Calculated properties

## NbMoC2 in R-3m, no. 166, (10-14) slab
DFT-r2SCAN results
γ_surf: 1.23 J m-2

## ordered In0.5Al0.5N in P3m1, no. 156, (11-20) slab, 6.6 Å thin film
DFT-PBEsol results
γ_surf: 1.50 J m-2

## Ag, (001) slab, 8.2 Å thin film
DFT-r2SCAN results
γ_surf: 0.99 J m-2
experimental value: Ag (Fm-3m): mean surface energy = 1.14 J/m²

## Er5Pt3 in I4/mcm, no. 140, (411) slab
DFT-r2SCAN results
γ_surf: 1.01 J m-2

## Hf2CoCuGe2 in P3m1, no. 156, (0001) slab, NSP calculation
DFT-r2SCAN results
γ_surf: 1.95 J m-2

## BaRu2B2 in Fddd, no. 70, (111) slab
DFT-r2SCAN results
γ_surf: 1.04 J m-2

## A15 Mo3Si in Pm-3n, (110) surface
DFT-r2SCAN results
γ_surf: 2.77 J m-2

## TiCoNiSi6 in I4mm, no. 107, (100) slab, 5.5 Å thin film
DFT-PBE results
γ_surf: 1.46 J m-2